r2SCAN + SOC run on cadmium(II) selenide (space group R3m, no. 160) (remark: The undoped crystal's own electrons and holes change the coefficient by 10 μV/K or more up to 10¹⁸ per cm³ at 900 K, and the second set's often at heavier doping and lower temperature too. Those values hang on the gap, and on giving electrons and holes the same relaxation time. r2SCAN usually makes a gap too narrow. HSE06 gives these bands a gap of 1.44 eV) finished: undoped Seebeck coefficient (600 K) = -673 μV/K, undoped Seebeck coefficient (900 K) = -450 μV/K
r2SCAN+U run on CaFe4(PO4)4 (space group P1) finished: bulk over shear modulus = 1.28, longitudinal sound speed = 3.32 km/s, transverse sound speed = 2.05 km/s, mean sound speed = 2.27 km/s, Debye temperature = 271 K, minimum lattice thermal conductivity = 0.67 W/(m K)
DFT-r2SCAN run on HfTa2Nb2 (space group R-3m) finished: permittivity at 633 nm (ε1) = -6.7, permittivity at 633 nm (ε2) = 9.2
HSEsol run on Sr5N2Se2 (space group C2/m) finished: calculated band gap = 1.5 eV
SevenNet-l3i5 (machine-learned potential) run on Hf2GaC (space group R-3m, no. 166) finished: lowest optical phonon at the zone centre (negative if imaginary) = 103.2 cm⁻¹
DFT-r2SCAN run on AgCuCr4Se8 (space group F-43m, no. 216) finished: bulk modulus = 75 GPa
HSE12s+SOC run on PtAgZn6 (space group P-6m2, no. 187) finished: density of states within about 0.2 eV of the Fermi level = 0.239 states/eV per atom
r2SCAN+rVV10 with HSE06 band edges run on PbS(111) (Fm-3m)/GeSb2Te4(0001) (R-3m) junction finished: valence offset (film less substrate) = 0.374 eV, conduction offset (film less substrate) = 0.590 eV
r2SCAN+SOC run on Si2CSn(100) slab (space group Fmm2, no. 42), film thickness 5.5 Å finished: surface ionization energy = 4.9 eV
DFT-r2SCAN run on LaZn9Al2 (space group I41/amd) finished: bulk modulus = 88 GPa
DFT-r2SCAN run on Ba6Rh2Ag (space group P-31m, no. 162) finished: electrons outside the atoms per formula unit = 0.06
DFT-r2SCAN run on Y5Ni6 (space group Cmmm, no. 65) finished: interband ε2 (0.5 eV) = 55, interband ε2 (0.75 eV) = 37, interband ε2 (1 eV) = 34, interband ε2 (1.25 eV) = 31, interband ε2 (1.5 eV) = 28, interband ε2 (2 eV) = 22
r2SCAN+rVV10 run on Al5C3N(0001) (P63/mmc) on ZnO(11-20) (P63mc), coincidence cell 3 finished: work of separation = 1.55 J/m², shortest distance across = 1.83 Å, interface dipole = -0.634 eV
DFT-r2SCAN run on AlGe2Sb (space group I-42d, no. 122) finished: density = 4.619 g/cm³, mean distance to the nearest neighbour = 2.540 Å, lattice constant a = 5.942 Å, lattice constant c = 11.97 Å, mean distance from Al to its 4 nearest neighbours = 2.498 Å
DFT-r2SCAN run on NbCrCo2 (space group I4/mmm) finished: largest atomic moment = 2.65 μB, magnetisation = 1.12 T, size of the spin polarisation at Fermi level = 80 %, lead of parallel spins over the best other order = 95 meV per magnetic atom
r2SCAN+rVV10 run on C8H18Cl3O5Pr (space group P-1, no. 2) finished: formation energy = -0.7 eV/atom
HSE06 + SOC run on CdSe0.5S0.5/CdS interface on InP(110) finished: electron barrier from the first layer into the second = 0.0235 eV, hole barrier from the first layer into the second = 0.393 eV, calculated first layer's gap = 1.67 eV, calculated second layer's gap = 2.09 eV
r2SCAN with HSE06 band edges run on BaLa2O4 (space group Fd-3m, no. 227), fluorine at the oxygen position, in the growth limit that most favours this defect finished: formation energy with Fermi level at valence band top (charge +1) = -3.37 eV
r2SCAN+rVV10 run on CsLiPb2Br6 (space group R3, no. 146) finished: hole mass (in the ab plane) = 0.76 m_e, hole mass (along c) = 0.56 m_e
DFT-HSE06 run on NaSmSe2 (space group R-3m, no. 166), holes finished: Seebeck coefficient at 300 K (doping 1e+18 per cm³) = 600 μV/K, Seebeck coefficient at 300 K (doping 1e+19 per cm³) = 404 μV/K, Seebeck coefficient at 300 K (doping 1e+20 per cm³) = 221 μV/K, Seebeck coefficient at 300 K (doping 1e+21 per cm³) = 71 μV/K
DFT-PBEsol run on Y12AlSn3 (space group P4/mmm, no. 123) finished: volume = 27 Å³/atom
r2SCAN with HSE06 band edges run on Mg2CdZnS4 (space group I-42m, no. 121), lithium at the magnesium position, in the growth limit that most favours this defect finished: formation energy with Fermi level in mid gap = 0.26 eV
DFT-r2SCAN run on Mn2Au5 (space group C2/m, no. 12) finished: sizes of spin moments (with spin-orbit coupling, Mn) = 4.27 μB
AM05 run on Ru2CuAl6 (space group C2/m, no. 12), at a pressure of 2.5 GPa finished: density of states within about 0.2 eV of the Fermi level = 0.205 states/eV per atom